{"formula": "tetragonal ZnPd₅Si", "sg": "P4/mmm", "xc": "DFT-r2SCAN", "energy above hull [meV/atom]": 45, "cohesive energy [eV/atom]": 4.31, "states at Fermi level [per eV per atom]": 0.36, "unenhanced Sommerfeld coefficient [mJ/(mol K²)]": 6.02, "density [g/cm³]": 9.98}
{"formula": "tetragonal Rh₄Mn", "sg": "I4/m", "xc": "DFT-r2SCAN", "energy above hull [meV/atom]": 13, "cohesive energy [eV/atom]": 5.17, "states at Fermi level [per eV per atom]": 1.15, "unenhanced Sommerfeld coefficient [mJ/(mol K²)]": 13.55, "density [g/cm³]": 11.29}